Simulation summary

We ran r²SCAN on Ca4Au4Si3Ge (R3) and found that its cell volume (hexagonal axes) is 817.4 Å³, its number of formula units Z is 3 and its volume per atom is 22.71 Å³. When B1 Ir3 Na1 (P6/mmm) is calculated with HSE06, the volume of the unit cell is 139.8 Å³ and the number of formula units Z is 2.